Simulation summary

Calculations on CdGa4As4Se [R3m] with HSE06 + SOC yield a S (undoped, 600 K) of -695 uV/K and a S (undoped, 900 K) of -477 uV/K.

Calculations on orthorhombic Sr2VS4 [Pnn2, #34] with r²SCAN+rVV10 yield a μ0M of 0.066 T.

With r2SCAN, we obtain for K2GeTeO6 [R3] a mean K Bader volume of 18.1 Å^3, a mean Ge Bader volume of 6.4 Å^3, a mean Te Bader volume of 8.9 Å^3 and a mean O Bader volume of 14.9 Å^3.

With r2SCAN, we obtain for a (111)-oriented surface of CsCl-type MgAu (terminated by a half layer of Au over Mg) a specific surface energy of 1.06 J m⁻².

Calculations on a (10-1)-oriented surface of monoclinic Sr3Ge2O7 [P21/m, #11] with r²SCAN+rVV10 (remark: perhaps lowered by a distortion) yield a specific surface energy of 0.66 J m⁻².

With r2SCAN, we obtain for tetragonal Ta2NbW [P4/mmm, #123] a ρ × λ (worst axis) of 5.20 ×10⁻¹⁶ Ω m².

With r2SCAN, we obtain for cubic LaY12Co6 [Im-3, #204] a net magnetization of 0.15 μ_B/atom.

With HSE06, we obtain for trigonal KFeMo2O8 [P-3m1, #164] a theoretical Eg^dir of 3.88 eV.

With r²SCAN+rVV10, we obtain for tetragonal La2BeSb4 [P-4m2, #115] a Be NQCC (absolute value) of 0.155 MHz and a highest nuclear quadrupole resonance frequency of beryllium of 0.078 MHz.

Calculations on N_O in orthorhombic strontium tin oxide (SrSnO3) [Cmcm, #63] (site (0, 0.37, 0.55), multiplicity 8, Wyckoff letter f) with HSE06 yield an acceptor level (−1/0) above Ev of 2.71 eV and an acceptor level (−1/0) below Ec of 1.42 eV.

With r2SCAN, we obtain for Pd5Cu2Au4 [C2/m] a Fermi-level density of states of 0.48 per eV per atom.

With r2SCAN, we obtain for B32 LiGa a Fermi-level density of states of 0.084 per eV per atom.